First-principles data

Ge2C [I-4m2]; r2SCAN; density: 5.770 g/cm^3; ⟨d_NN⟩: 2.099 Å; a-axis length: 3.481 Å; lattice constant c: 14.94 Å; ⟨d⟩ from the C site to its 4 NNs: 2.053 Å
Zn2In2S5 [R3m], at 300 K; r²SCAN+rVV10; median group velocity of heat-carrying phonons along the direction of highest thermal conductivity: 1.6 km s⁻¹; median τ_ph (heat carriers, highest-κ direction): 9.2 ps
CoMgO3Pd [P3m1]; r²SCAN+U (remark: the magnetic order is undecided); maximum local magnetic moment: 2.40 Bohr magnetons; J_s: 0.00 T; spin polarization ratio at the Fermi energy (absolute value): 0.00 %
ThSe(100)/Ni3Sn4(001); r²SCAN+rVV10; ideal work of separation (W_sep): 1.70 J m-2; minimum distance across the interface d_min: 2.47 Å; contact potential across the interface: -1.83 eV